First-principles data

| crystal | space group | case | measured | theory | remark | result |
|---|---|---|---|---|---|---|
| Rb3Ac3ZrO8 | R-3m, rhombohedral | - | - | r2SCAN shifted to the HSE06 gap | - | ordinary-ray index of refraction at a wavelength of 589 nm 1.89; refractive index along the c axis at 589 nm 1.78 |
| Ba2Pb(AsO4)2 | R-3m, rhombohedral | - | - | r2SCAN shifted to the HSE06 gap+SOC | - | n_∞ 1.92; high-frequency relative permittivity 3.69; n(589 nm) 1.96; long-wavelength refractive-index anisotropy 0.033; double refraction for 589 nm light 0.034; ν_d 34 |
| HfWMo2Te8 | C2, monoclinic | - | - | LDA | - | D(E) averaged from about 0.4 eV below to about 0.4 eV above E_F 0.558 states/eV per atom |
| amorphous Si95Al5 oxynitride with 50% N | - | - | - | r2SCAN+rVV10 | a learned potential made the glass; this method failed its lab check; its conductivities tend to be low | diffuson thermal conductivity (Allen-Feldman) at 300 K 1.17 W/m·K; thermal diffusivity (300 K) 0.591 mm²/s |
| Ca2YFe3Sn2O12 | P1, triclinic | - | - | r2SCAN+U | - | calculated lowest direct bandgap 3.00 eV; calculated band-gap energy (incl. SOC) 2.99 eV |
| MnCo2Pd | P4mm, tetragonal | - | - | r2SCAN | doubtful: it relaxed to a cell whose proportions differ from the given one's by over 8% | D(E) averaged from about 0.2 eV below to about 0.2 eV above E_F 0.792 states/eV per atom; Fermi velocity averaged over the Fermi surface 2.592 10⁵ m/s; spin polarisation in the vicinity of the Fermi level -64.66 %; arithmetic mean of the Voigt and Reuss shear moduli 62.47 GPa; Hill-averaged Young's modulus 165.2 GPa; elastic stiffness c11 187.6 GPa |
| MgV2O6 | P-1 | - | - | r2SCAN+U | - | shear modulus of elasticity 54 GPa; Young's modulus of elasticity 135 GPa |
| CrTi2Te4 | C2/m | - | - | r2SCAN | - | magnetic moment 0.86 μ_B/atom |
| AgBiSeF2 | Cmcm, orthorhombic | - | - | r2SCAN | - | n(Ag 4d) per atom summed over filled states 9.8; occupied Ag 4d band center relative to the valence band maximum -2.86 eV; n(Bi 6s) per atom summed over filled states 1.9; occupied Bi 6s band center relative to the valence band maximum -9.11 eV; n(Bi 6p) per atom summed over filled states 1.3; occupied Bi 6p band center relative to the valence band maximum -3.77 eV |
| BaBi2F8(001) surface | C2/m, monoclinic | BaF2-terminated, with F beneath, from the bulk band edges | - | r2SCAN | - | E_vac − E_CBM 1.51 eV |
| Ca2MgO3 | P-3m1, trigonal | electron carriers | - | HSE06+SOC | - | thermoelectric power (TEP) at 300 K with doping of 1e+18 per cubic centimetre -551 μV K⁻¹; thermoelectric power (TEP) at 300 K with doping of 1e+19 per cubic centimetre -354 μV K⁻¹; thermoelectric power (TEP) at 300 K with doping of 1e+20 per cubic centimetre -169 μV K⁻¹; thermoelectric power (TEP) at 300 K with doping of 1e+21 per cubic centimetre -49 μV K⁻¹ |
| CsVTe2 | C2/c, monoclinic | - | - | PET-OMat-S (machine-learned potential) | - | E_form -0.63 eV per atom |
| TaSb2(20-1)/YAlO3(001) junction | - | - | - | r2SCAN+rVV10 | - | closest atomic contact across the interface 2.09 Å; interfacial dipole 0.82 eV |
| As4Se3S3 | Cm, monoclinic | - | - | r2SCAN+rVV10 | - | shear modulus of elasticity 18 GPa; Young's modulus of elasticity 44 GPa |
| Rb2KRhF6 | I4/m, tetragonal | - | - | r2SCAN | - | electron effective mass m_n* (density of states) 6.0 m_e; N_c at 300 K 3.6e+20 cm^-3; energy separation between the two lowest conduction bands 0.04 eV; valence-band hole effective mass 31 m_e; hole density-of-states effective mass 38 m_e; valence band effective density of states N_v at 300 K 5.9e+21 cm^-3 |
| ThGaSi | I41md | - | - | HSE06 | - | bulk modulus calculated with the HSE06 hybrid functional 107 GPa; shear modulus calculated with the HSE06 hybrid functional 41 GPa; elastic modulus E at the HSE06 level 109 GPa |
| SrAu2SiSSe3 | P1 | on the lattice of SrAg2SiSSe3 | - | HSE06 | - | calculated direct gap E_g,dir 1.055 eV |
| Pd8AuSi2 | P1, triclinic | - | - | r2SCAN | - | avg. Bader vol. (Pd) 15.9 Å3; avg. Bader vol. (Au) 18.4 Å3; avg. Bader vol. (Si) 10.2 Å3 |
| Ca2YZrAs4 | P2/m, monoclinic | - | - | r2SCAN | - | lightness (L*) 67; a* value -4; CIELAB b* 13; CIELAB chroma C* 14 |
| C28H18Cl6 | P-1, triclinic | - | - | r2SCAN+rVV10 | - | energy above hull (E_hull) 193 meV atom⁻¹; crystal binding energy relative to isolated atoms 5.14 eV per atom; density 1.59 g/cm^3 |
| Sr2CaMoO6 | Fm-3m, cubic | electron carriers | - | HSE06+SOC | - | thermoelectric power (TEP) at 600 K with doping of 1e+18 per cubic centimetre -715 μV K⁻¹; thermoelectric power (TEP) at 600 K with doping of 1e+19 per cubic centimetre -517 μV K⁻¹; thermoelectric power (TEP) at 600 K with doping of 1e+20 per cubic centimetre -321 μV K⁻¹; thermoelectric power (TEP) at 600 K with doping of 1e+21 per cubic centimetre -143 μV K⁻¹ |
| MgCr2O2(PO4)2 | Fddd, orthorhombic | - | - | r2SCAN+U | - | atomic volume 10.2 Å^3/atom |
| Ta11W | Cmmm, orthorhombic | - | - | r2SCAN | - | real permittivity ε′ at 633 nm -2.7; imaginary part of the dielectric constant at a wavelength of 633 nm 8.2 |
| B4C | Cm, monoclinic | on the r2SCAN structure | B4C (R-3m): band gap 2.09 eV (boron carbide, exact stoichiometry not stated; later revised value) | G0W0 from r2SCAN | - | calculated lowest direct bandgap 4.41 eV |
| Pb3O(BO3)F | Pbcm, orthorhombic | - | - | r2SCAN+rVV10 | - | electron effective mass m_e* along the b direction 0.46 m_e; effective electron mass in the c direction 0.80 m_e; a-axis electron effective mass 1.6 m_e |
| LiHfNO | Pmmn, orthorhombic | - | - | r2SCAN | - | calculated bandgap 2.40 eV |
| Ir3InGa2 | P4/mmm, tetragonal | - | - | r2SCAN | - | size of the Ga NMR quadrupolar coupling C_Q 3.62 MHz; highest Ga NQR frequency 1.81 MHz |
| CaPt2O4 | P42/mmc | - | - | r2SCAN | metallic, and in good metals electrons carry most of the heat | Pugh's ratio B/G 2.06; speed of sound (longitudinal) 4.15 km s⁻¹; S-wave velocity V_S 2.25 km s⁻¹; Debye-averaged speed of sound 2.51 km s⁻¹; Θ_D 316 K; minimum lattice thermal conductivity κ_min 0.86 W/m·K |
| Mn2Am2O7 | Fd-3m, cubic | - | - | r2SCAN+U | - | magnetic moment 1.64 μ_B/atom |
| RhPt2Ge4 | C2/m, monoclinic | - | - | r2SCAN | - | density of states at the Fermi level 0.22 per eV per atom |
| PrGdH2Br4 | P-6m2, hexagonal | - | - | r2SCAN+rVV10 | - | electron effective mass m_n* (density of states) 33 m_e; N_c at 300 K 4.8e+21 cm^-3; energy difference from the first conduction band to the next with the same spin 0.00 eV; valence-band hole effective mass 2.4 m_e; hole density-of-states effective mass 2.4 m_e; valence band effective density of states N_v at 300 K 9.1e+19 cm^-3 |
| PdF4 | P2/c, monoclinic | - | - | r2SCAN+rVV10 | - | electron m* at 14° relative to [101] 2.6 m_e; electron effective mass m_e* along the b direction 6.2 m_e; electron m* at 22° relative to [10−1] 7.7 m_e |